Calculated properties

K4HgAs2 [R-3m] by r2SCAN+rVV10 → highest phonon frequency ω_max 251 cm⁻¹, highest Γ-point LO phonon wavenumber 251 cm⁻¹, mean vibrational frequency 101 cm⁻¹, Debye temperature θ_D from the average phonon frequency 194 K, max. phononic bandgap width 51 cm⁻¹, zero-point energy 18.8 meV atom⁻¹
NiFeSe4 [P21/c] by r²SCAN → highest phonon frequency ω_max 290 cm⁻¹, highest Γ-point LO phonon wavenumber 288 cm⁻¹, mean vibrational frequency 187 cm⁻¹, Debye temperature θ_D from the average phonon frequency 360 K, max. phononic bandgap width 0 cm⁻¹, zero-point energy 34.9 meV atom⁻¹
ZnTi2O2(PO4)2 [Fdd2] by r²SCAN → highest phonon frequency ω_max 1225 cm⁻¹, highest Γ-point LO phonon wavenumber 1225 cm⁻¹, mean vibrational frequency 467 cm⁻¹, Debye temperature θ_D from the average phonon frequency 897 K, max. phononic bandgap width 42 cm⁻¹, zero-point energy 86.9 meV atom⁻¹
NaFeGe2O6 [#15] by r2SCAN+U → highest phonon frequency ω_max 933 cm⁻¹, highest Γ-point LO phonon wavenumber 933 cm⁻¹, mean vibrational frequency 382 cm⁻¹, Debye temperature θ_D from the average phonon frequency 734 K, max. phononic bandgap width 147 cm⁻¹, zero-point energy 71.1 meV atom⁻¹
lithium oxide (Li2O) [#225] by r²SCAN → highest phonon frequency ω_max 745 cm⁻¹, highest Γ-point LO phonon wavenumber 734 cm⁻¹, mean vibrational frequency 445 cm⁻¹, Debye temperature θ_D from the average phonon frequency 854 K, max. phononic bandgap width 0 cm⁻¹, zero-point energy 82.8 meV atom⁻¹
La4O4S3 [#38] by r²SCAN → highest phonon frequency ω_max 539 cm⁻¹, highest Γ-point LO phonon wavenumber 522 cm⁻¹, mean vibrational frequency 238 cm⁻¹, Debye temperature θ_D from the average phonon frequency 457 K, max. phononic bandgap width 0 cm⁻¹, zero-point energy 44.3 meV atom⁻¹
LaRh3B [#221] by r²SCAN → highest phonon frequency ω_max 583 cm⁻¹, mean vibrational frequency 205 cm⁻¹, Debye temperature θ_D from the average phonon frequency 393 K, max. phononic bandgap width 216 cm⁻¹, zero-point energy 38.1 meV atom⁻¹, constant-volume specific heat capacity at 298 K 0.244 J/(g K)
MgCr2O6 [#38] by r2SCAN+U → highest phonon frequency ω_max 1110 cm⁻¹, highest Γ-point LO phonon wavenumber 1110 cm⁻¹, mean vibrational frequency 435 cm⁻¹, Debye temperature θ_D from the average phonon frequency 834 K, max. phononic bandgap width 226 cm⁻¹, zero-point energy 80.9 meV atom⁻¹